Calculated properties

Crystal  Symmetry  System  Method  Remark  Result
beta-Si3N4  P63/m  B on Si's site next to interstitial O  r²SCAN  B_Si–O_i(+1) can rearrange into a lower defect; B_Si–O_i can rearrange into a lower defect  binding energy E$_{b}$ ((B$_{Si}$–O$_{i}$)$^{•}$ formed from B$_{Si}^{×}$ + O$_{i}^{•}$, > 0 is attractive) 1.46 eV
α-Al2O3  R-3c  C on Al's site next to C on O's site  r²SCAN  the host may rearrange around C_Al–C_O(+4); a level of C_Al–C_O may be missing  binding energy E$_{b}$ ((C$_{Al}$–C$_{O}$)$^{••••}$ formed from C$_{Al}^{•}$ + C$_{O}^{•••}$, > 0 is attractive) 3.03 eV
InGaZnO$_{4}$ (indium gallium zinc oxide)  P2/m, no. 10  complex of a tin substitutional on gallium and a magnesium substitutional on zinc, ordered alloy structure  HSE  -  binding energy E$_{b}$ (Fermi level at the valence band maximum, > 0 is attractive) -0.01 eV; binding energy E$_{b}$ (Fermi level in the middle of the gap, > 0 is attractive) -0.01 eV; binding energy E$_{b}$ (Fermi level at the conduction band minimum, > 0 is attractive) -0.01 eV; binding energy E$_{b}$ (neutral defects, > 0 is attractive) -0.01 eV
MgO (magnesium oxide)  -  complex of an aluminum substitutional on magnesium and an aluminum substitutional on magnesium  PBE0  -  binding energy E$_{b}$ ((Al$_{Mg}$–Al$_{Mg}$)$^{••}$ formed from Al$_{Mg}^{•}$ + Al$_{Mg}^{•}$, > 0 is attractive) -0.38 eV
wurtzite AlN  P63mc  C on N's site next to Li on Al's site  HSE  C_N–Li_Al(+2) has rearranged away from the named sites; C_N–Li_Al can rearrange into a lower defect  binding energy E$_{b}$ ((C$_{N}$–Li$_{Al}$)$^{••}$ formed from C$_{N}^{•}$ + Li$_{Al}^{•}$, > 0 is attractive) 4.28 eV
Si  -  complex of nickel at an interstitial site and selenium at a substitutional site  HSE  -  binding energy E$_{b}$ ((Se$_{Si}$–Ni$_{i}$)$^{••}$ formed from Se$_{Si}^{••}$ + Ni$_{i}^{×}$, > 0 is attractive) -0.02 eV; binding energy E$_{b}$ ((Se$_{Si}$–Ni$_{i}$)$^{•}$ formed from Se$_{Si}^{•}$ + Ni$_{i}^{×}$, > 0 is attractive) 0.04 eV; binding energy E$_{b}$ ((Se$_{Si}$–Ni$_{i}$)$^{×}$ formed from Se$_{Si}^{×}$ + Ni$_{i}^{×}$, > 0 is attractive) 0.16 eV
HfZrO$_{4}$ (hafnium zirconium oxide)  Pc, no. 7  complex of a strontium substitutional on hafnium and a scandium substitutional on hafnium, ordered alloy structure  HSE  the host may rearrange around Sc_Hf–Sr_Hf(+2); the host may rearrange around Sr_Hf(+2)  binding energy E$_{b}$ ((Sc$_{Hf}$–Sr$_{Hf}$)$^{••}$ formed from Sc$_{Hf}^{×}$ + Sr$_{Hf}^{••}$, > 0 is attractive) 0.49 eV
baddeleyite (ZrO$_{2}$)  -  complex of a strontium substitutional on zirconium and a niobium substitutional on zirconium  r²SCAN  -  binding energy E$_{b}$ ((Nb$_{Zr}$–Sr$_{Zr}$)′ formed from Nb$_{Zr}^{•}$ + Sr$_{Zr}$′′, > 0 is attractive) 0.56 eV; binding energy E$_{b}$ ((Nb$_{Zr}$–Sr$_{Zr}$)′′ formed from Nb$_{Zr}^{×}$ + Sr$_{Zr}$′′, > 0 is attractive) 0.19 eV; binding energy E$_{b}$ ((Nb$_{Zr}$–Sr$_{Zr}$)′′′ formed from Nb$_{Zr}$′ + Sr$_{Zr}$′′, > 0 is attractive) -0.21 eV
monoclinic HfO$_{2}$  -  complex of a silicon substitutional on hafnium and a carbon substitutional on oxygen  PBE0  -  binding energy E$_{b}$ ((C$_{O}$–Si$_{Hf}$)$^{••••}$ formed from C$_{O}^{••••}$ + Si$_{Hf}^{×}$, > 0 is attractive) 2.98 eV; binding energy E$_{b}$ ((C$_{O}$–Si$_{Hf}$)$^{•••}$ formed from C$_{O}^{•••}$ + Si$_{Hf}^{×}$, > 0 is attractive) 3.04 eV; binding energy E$_{b}$ ((C$_{O}$–Si$_{Hf}$)$^{••}$ formed from C$_{O}^{••}$ + Si$_{Hf}^{×}$, > 0 is attractive) 3.32 eV; binding energy E$_{b}$ ((C$_{O}$–Si$_{Hf}$)′′ formed from C$_{O}$′′ + Si$_{Hf}^{×}$, > 0 is attractive) 1.34 eV
tetragonal GeO$_{2}$  -  complex of a nitrogen substitutional on oxygen and an arsenic substitutional on germanium  PBE0  As_Ge–N_O(+4) has rearranged away from the named sites; As_Ge–N_O(+4) may not be converged  binding energy E$_{b}$ ((As$_{Ge}$–N$_{O}$)$^{••••}$ formed from As$_{Ge}^{•}$ + N$_{O}^{•••}$, > 0 is attractive) -0.25 eV
h-BN  -  complex of hydrogen at an interstitial site and a nitrogen vacancy defect  HSE  -  binding energy E$_{b}$ ((Vac$_{N}$–H$_{i}$)$^{••}$ formed from Vac$_{N}^{•}$ + H$_{i}^{•}$, > 0 is attractive) -0.04 eV; binding energy E$_{b}$ ((Vac$_{N}$–H$_{i}$)$^{×}$ formed from Vac$_{N}^{•}$ + H$_{i}$′, > 0 is attractive) 3.35 eV; binding energy E$_{b}$ ((Vac$_{N}$–H$_{i}$)′ formed from Vac$_{N}^{×}$ + H$_{i}$′, > 0 is attractive) 1.78 eV
bixbyite In$_{2}$O$_{3}$  -  complex of a zirconium substitutional on indium and a fluorine substitutional on oxygen  HSE  -  binding energy E$_{b}$ ((F$_{O}$–Zr$_{In}$)$^{••}$ formed from F$_{O}^{•}$ + Zr$_{In}^{•}$, > 0 is attractive) -0.47 eV